[DFT-r2SCAN] CuAlCr4S8 in F-43m: conventional cell volume = 981.1 Å³, number of formula units Z = 4, volume per atom = 17.52 Å³
[r2SCAN+rVV10] MgZnO2 in P4/nmm: conventional cell volume = 75.56 Å³, number of formula units Z = 2
[PET-OMat-S (machine-learned potential)] Nb2Ni3Pt in C2: conventional cell volume = 167.9 Å³, number of atoms in the cell = 12
[r2SCAN+rVV10] Ag2GeTeS2 in Cmc2_1: conventional cell volume (24 atoms) = 594.5 Å³
[MACE-MPA-0 (machine-learned potential)] ZnHg3Se4 in Cm: conventional cell volume = 464.3 Å³, number of formula units Z = 2, volume per atom = 29.02 Å³
[rev-vdW-DF2] GaSb2Se in R3m: conventional cell volume (hexagonal axes) = 319.0 Å³, number of formula units Z = 3
[PBE+U] KFe2O3 in C2/m: conventional cell volume = 400.8 Å³, number of formula units Z = 4
[DFT-r2SCAN] Hg3ZnTe4 in Amm2: conventional cell volume = 539.4 Å³, number of atoms in the cell = 16
[DFT (LDA)] In2GaAl3N6 in P31m: conventional cell volume (12 atoms) = 143.6 Å³
[DFT-PBEsol] Nb4W2Mo3 in P-3m1: conventional cell volume (9 atoms) = 146.5 Å³
[DFT-r2SCAN] Pd3Ag4Au2 in C2/m: conventional cell volume (18 atoms) = 296.3 Å³
[DFT-HSE06] beryllium aluminate in Fd-3m: conventional cell volume = 453.0 Å³, number of formula units Z = 8
[DFT-r2SCAN] Be2SiGeP3Sb in P1: conventional cell volume = 150.5 Å³, number of formula units Z = 1
[PET-OMAD-S+D3(BJ) (machine-learned potential)] Cu2HgGeSe2Te2 in Amm2: conventional cell volume = 781.6 Å³, number of formula units Z = 4
[DFT-r2SCAN] B2SeS in R-3m: conventional cell volume (hexagonal axes) = 379.0 Å³, number of atoms in the cell = 24
[SevenNet-l3i5 (machine-learned potential)] PdIn2 in Fm-3m: conventional cell volume = 272.9 Å³, number of atoms in the cell = 12, volume per atom = 22.74 Å³